Calculated properties

| compound | symmetry | functional | result |
|---|---|---|---|
| LaIrP | I41md, no. 109 | PET-OMAD-S (machine-learned potential) | conventional cell volume (12 atoms) 242.9 Å³; volume per atom 20.24 Å³ |
| nickel monoboride (NiB) | Cmcm, no. 63 | GGA-PBEsol | conventional cell volume 62.72 Å³; number of atoms in the cell 8 |
| CuHgPaTe3 | P21/m | r2SCAN+rVV10 | conventional cell volume 387.0 Å³; number of atoms in the cell 12 |
| hexagonal hafnium diboride | - | HSE06+D3 | conventional cell volume 28.71 Å³; number of formula units Z 1; volume per atom 9.570 Å³ |
| MgP2 | Pna21, no. 33 | HSE | conventional cell volume (Z = 4) 275.6 Å³ |
| YCoHfN3 | Pmmn, no. 59 | r2SCANh | conventional cell volume (24 atoms) 279.4 Å³; volume per atom 11.64 Å³ |
| Sm2Ir3PdSi4 | P-4m2, no. 115 | HSE | conventional cell volume 169.4 Å³; number of formula units Z 1; volume per atom 16.94 Å³ |
| Si4C3Ge | Cm, no. 8 | PET-OMat-S (machine-learned potential) | conventional cell volume (Z = 2) 205.0 Å³ |
| TiPtAu | P4/nmm | PET-OMat-S (machine-learned potential) | conventional cell volume (6 atoms) 98.99 Å³ |
| TlSnNb2S4 | P-3m1, no. 164 | GGA-PBEsol | conventional cell volume (16 atoms) 322.1 Å³ |
| Ca3CTe | Pm-3m, no. 221 | GGA-PBEsol | conventional cell volume 122.0 Å³; number of atoms in the cell 5; volume per atom 24.39 Å³ |
| C6H11NO2 | Pna21, no. 33 | HSE06+D3 | conventional cell volume 618.4 Å³; number of formula units Z 4 |